Calculated properties

CsFeInCl6 [C2] by r²SCAN+U+rVV10 -> energy above the ground-state hull 31 meV atom⁻¹, density 3.03 g cm⁻³
Ti3SbN [Cmcm], (131) surface by r2SCAN -> surface energy σ 1.4 J/m2